crystal, symmetry, system, theory, transition level above valence band (0/-1) [eV], transition level below conduction band (0/-1) [eV], measured
zinc-blende GaAs, F-43m, Be on Ga's site, DD-RSH-CAM, 0.03, 1.50, "GaAs (F-43m): defect level above the valence band 29 meV (for Be, shallow acceptor); GaAs (zincblende, F-43m): defect level above the valence band 0.028 eV (for Be, acceptor, Ga site)"